First-principles data

Q: What does r²SCAN give for Ta5Si3N (P63/mcm)?
A: The formation energy is -0.75 eV/atom.

Task: estimate the r²SCAN result for CaBePF (#129).
Answer: distance to the next valence band 0.00 eV